Computed values

HfZrTi (P-6m2) / DFT (r2SCAN) / total magnetic moment 0.15 μB per formula unit
high carnegieite (NaAlSiO₄) / DFT (r2SCAN) / total magnetic moment 0.00 μB per formula unit
In1 Rb1 Te2 (I4̄2d) / DFT (r2SCAN) / total magnetic moment 0.00 μB per formula unit
Tl2V2O7 (P21/c) / r2SCAN+U / total magnetic moment 0.00 μB per formula unit